Calculated properties

Crystal; Space group; Case; Theory; Remark; Result
Y5Ge1.5In1.5; P63/mcm, no. 193; random-alloy phase; DFT (r2SCAN); -; mean atomic volume 27.3 Å³ per atom
BiAg2SbSe4; Imma, no. 74; cobalt at the antimony position, at the chemical potential limit most favorable to the defect; r²SCAN with HSE06 band edges; further charges may be stable; "formation energy (charge -1, Fermi level at VBM) 0.76 eV; formation energy (charge -2, Fermi level at VBM) 1.56 eV; formation energy (charge -3, Fermi level at VBM) 2.47 eV; formation energy (charge -4, Fermi level at VBM) 3.35 eV"